DFT results

| Compound | Space group | Method | Magnitude of the valence-band spin splitting [meV] | Valence-band linear Rashba/Dresselhaus spin-splitting coefficient [eV Å] | Spin splitting ΔCB [meV] | Conduction band spin splitting parameter αc [eV Å] |
|---|---|---|---|---|---|---|
| InTlRb2Br4 | P2/m | r2SCAN + spin-orbit coupling | 0.00 | 0.00 | 0.00 | 0.00 |